Calculated properties

BiNbO$_{4}$ (Cmc2$_{1}$), ε$_{biax}$ = +2% in the (001) plane, all other strains zero by r²SCAN → min. optical phonon freq. at Γ (imag. as negative) -224.7 1/cm, average electronic part of the relative permittivity 5.872, n$_{∞}$ (orientational average) 2.423
Sb$_{2}$Se (P$\bar{3}$m1), neutral B interstitial defect, Sb-rich limit, 36-atom supercell by r2SCAN+D3(BJ) → ΔE$_{f}$ 2.23 eV